Calculated properties

[DFT-r2SCAN] Ba6Au3Ga (P21/m): total spin moment = 0.00 μB per formula unit
[DFT-PBE] Sr2Mn3Ge5 (Ibam) (remark: another spin order may be lower): total spin moment = 9.23 μB per formula unit
[r2SCAN+rVV10] Ta2V3Mn (R-3m): total spin moment = 0.00 μB per formula unit
[DFT-HSE06] CdMn2O4 (Imma) (remark: another spin order may be lower): total spin moment = 2.00 μB per formula unit